With PBE, we obtain for tetragonal Ga₃P₂As (#119) a unit-cell volume (Z = 2) of 261.1 Å³.
Calculations on TiP-type ZrAs (P63/mmc) with r2SCAN yield a volume of the conventional unit cell (8 atoms) of 163.9 Å³.
With PBEsol, we obtain for monoclinic Sn₆Cu₂Au₃Co (#12) a volume of the conventional unit cell (24 atoms) of 478.3 Å³ and a volume per atom of 19.93 Å³.
With r2SCAN, we obtain for tetragonal Ni₂Gd₂O₅ (#123) a volume of the conventional unit cell (Z = 1) of 101.2 Å³.
Calculations on zircon-type HfSiO₄ with PBE0 yield a unit cell volume of 259.0 Å³ and a number of formula units Z of 4.
With PET-OMat-S (machine-learned potential), we obtain for tetragonal AgZrMg₂ (#139) a cell volume V (Z = 4) of 329.2 Å³.
With r2SCAN, we obtain for rhombohedral Pb₄Ni₃Y₄ (#146) a unit cell volume (hexagonal axes, 33 atoms) of 800.9 Å³.
Calculations on tetragonal Zn₃SnSe₄ (#139) with PET-OMat-S (machine-learned potential) yield a unit-cell volume (Z = 2) of 342.3 Å³.
With r2SCAN, we obtain for orthorhombic Ga₃NP₂ (#44) a volume of the conventional unit cell (12 atoms) of 202.9 Å³.
Calculations on trigonal HfPtTeSe₆ (#164) with r²SCAN+rVV10 yield a unit cell volume of 879.5 Å³ and a number of formula units Z of 4.
Calculations on tetragonal CO₂ (#136) with CHGNet 0.3.0+D3(BJ) (machine-learned potential) yield a cell volume V of 94.19 Å³ and a number of atoms in the cell of 6.
With r2SCAN, we obtain for monoclinic Mo₂S₃ (#11) a volume of the conventional unit cell (Z = 2) of 167.0 Å³ and a volume per atom of 16.70 Å³.
Calculations on monoclinic Ga₂InPSb₂ (#8) with PBEsol yield a cell volume V of 327.2 Å³ and a number of formula units Z of 2.
Calculations on monoclinic ordered Cd₀.₂₅Hg₀.₂₅Zn₀.₅Te₀.₂₅Se₀.₇₅ (#8) with PET-OMat-S (machine-learned potential) yield a cell volume of 453.7 Å³, a number of atoms in the cell of 16 and a volume per atom of 28.35 Å³.
Calculations on tetragonal Pt₂MgLaSi (#129) with PBE yield a cell volume V (10 atoms) of 201.4 Å³.
With PET-OMat-S (machine-learned potential), we obtain for monoclinic Co₂Zr₃Sc₂ (#12) a volume of the unit cell of 275.1 Å³ and a number of atoms in the cell of 14.
Calculations on Ge2NbSbTe5 (P3m1) with rev-vdW-DF2 yield a unit-cell volume of 253.1 Å³, a number of atoms in the cell of 9 and a volume per atom of 28.12 Å³.
Calculations on orthorhombic SiO₂ (#33) with PET-MAD-S 1.6 (machine-learned potential) yield a conventional cell volume of 175.7 Å³ and a number of atoms in the cell of 12.
With PBE, we obtain for cubic SiIn (#225) a cell volume V of 179.4 Å³, a number of formula units Z of 4 and a volume per atom of 22.43 Å³.
Calculations on herzenbergite (SnS) with r²SCAN+rVV10 yield a cell volume V (8 atoms) of 197.3 Å³ and a volume per atom of 24.66 Å³.
With PBEsol, we obtain for trigonal CSiO₄ (#150) a cell volume V of 136.8 Å³, a number of atoms in the cell of 12 and a volume per atom of 11.40 Å³.
With PBEsol, we obtain for tetragonal InSb (#123) a volume of the unit cell of 56.14 Å³, a number of atoms in the cell of 2 and a volume per atom of 28.07 Å³.
With r²SCAN+U+rVV10, we obtain for tetragonal V₂CePbO₈ (#119) a volume of the conventional unit cell of 346.3 Å³ and a number of atoms in the cell of 24.
With r2SCAN, we obtain for orthorhombic MoTi₅ (#38) a conventional cell volume of 202.0 Å³ and a number of atoms in the cell of 12.
With r²SCAN+U, we obtain for rhombohedral MoV₃O₆ (#146) a conventional cell volume (hexagonal axes) of 318.0 Å³ and a number of formula units Z of 3.
With r2SCAN, we obtain for α-AgGaO2 (R-3m) a volume of the unit cell (hexagonal axes) of 144.4 Å³, a number of formula units Z of 3 and a volume per atom of 12.03 Å³.
With r2SCAN, we obtain for orthorhombic Ru₂O₃ (#71) a cell volume V of 110.6 Å³ and a number of atoms in the cell of 10.
Calculations on orthorhombic PbRbCs₂Br₅ (#71) with r²SCAN+rVV10 yield a unit cell volume (Z = 2) of 798.5 Å³.
With r2SCAN, we obtain for triclinic Pt₂Ni₁₃ (#2) a unit cell volume (15 atoms) of 175.8 Å³.
With rSCAN, we obtain for tetragonal AlAuTa (#107) a conventional cell volume (6 atoms) of 99.28 Å³.
With LDA, we obtain for hexagonal SnAg (#194) a unit cell volume (4 atoms) of 87.75 Å³.
Calculations on rhombohedral Bi₂ZnK₂Cs₂ (#166) with LDA yield a volume of the conventional unit cell (hexagonal axes) of 927.6 Å³ and a number of atoms in the cell of 21.